DFT results

| Compound | Symmetry | System | Theory | E_vac − E_VBM [eV] |
|---|---|---|---|---|
| CHKN2 | P212121 | (010) surface, ending in H over H and CN2, from the bulk band edges | r2SCAN+rVV10 | 4.9 |